Computed values

At the r2SCAN level, TiRh6Zn5 (Cmmm) shows a position of the reflectivity dip of 570 nm and a reflectance at the dip minimum of 51 %.

According to r2SCAN, MgAu2Ga (P6_3/mmc) has a position of the reflectivity dip of 410 nm and a reflectance at the dip minimum of 49 %.

According to r2SCAN, Bi2HgNpO8 (Cmmm) has a position of the reflectivity dip of 620 nm and a reflectance at the dip minimum of 17 %.

At the r2SCAN level, Sr2AgAu4Zn3 (P-4m2) shows a position of the reflectivity dip of 630 nm and a reflectance at the dip minimum of 70 %.

According to r2SCAN, AgRh2Se4 (Fd-3m) has a position of the reflectivity dip of 610 nm and a reflectance at the dip minimum of 39 %.

At the r2SCAN level, TiMoAl6 (P4/mmm) shows a position of the reflectivity dip of 580 nm and a reflectance at the dip minimum of 48 %.

According to r2SCAN, SrCoIrB2 (I-4m2) has a position of the reflectivity dip of 460 nm and a reflectance at the dip minimum of 28 %.

According to r2SCAN, La3RuTl (P6_3/m) has a position of the reflectivity dip of 530 nm and a reflectance at the dip minimum of 47 %.

According to r2SCAN, V3MoRu2 (Cmmm) has a position of the reflectivity dip of 650 nm and a reflectance at the dip minimum of 61 %.

According to r2SCAN, La2AuSn3 (Fmmm) has a position of the reflectivity dip of 500 nm and a reflectance at the dip minimum of 46 %.

At the r2SCAN level, ZrPd6Sb (P4/mmm) shows a position of the reflectivity dip of 660 nm and a reflectance at the dip minimum of 54 %.

At the r2SCAN level, HfRuP (P-62m) shows a position of the reflectivity dip of 700 nm and a reflectance at the dip minimum of 48 %.

According to r2SCAN, Zr2CrRh (P4/mmm) has a position of the reflectivity dip of 410 nm and a reflectance at the dip minimum of 47 %.

According to r2SCAN, V4ZnGeC2 (P-6m2) has a position of the reflectivity dip of 740 nm and a reflectance at the dip minimum of 52 %.

At the r2SCAN level, Ca3Ge3Si (C2/m) shows a position of the reflectivity dip of 610 nm and a reflectance at the dip minimum of 43 %.

According to r2SCAN, CuAl2 (copper dialuminide) (I4_1/amd) has a position of the reflectivity dip of 390 nm and a reflectance at the dip minimum of 71 %.

According to r2SCAN, Heusler ScPt2In has a position of the reflectivity dip of 480 nm and a reflectance at the dip minimum of 29 %.

According to r2SCAN, Sr3Au3Al2 (Cmcm) has a position of the reflectivity dip of 460 nm and a reflectance at the dip minimum of 52 %.

According to r2SCAN, Cu2ZnSbS4 (I-42m) has a position of the reflectivity dip of 520 nm and a reflectance at the dip minimum of 26 %.

At the r2SCAN level, La4Zn3Al (R-3m) shows a position of the reflectivity dip of 620 nm and a reflectance at the dip minimum of 59 %.

According to r2SCAN, antiperovskite Fe3RhN (Pm-3m) has a position of the reflectivity dip of 400 nm and a reflectance at the dip minimum of 48 %.

According to r2SCAN, V4ZnGaC2 (P-6m2) has a position of the reflectivity dip of 410 nm and a reflectance at the dip minimum of 46 %.

At the r2SCAN level, YPd4Sn6 (I-42m) shows a position of the reflectivity dip of 630 nm and a reflectance at the dip minimum of 54 %.

According to r2SCAN, TaNbMo4 (Cmmm) has a position of the reflectivity dip of 540 nm and a reflectance at the dip minimum of 55 %.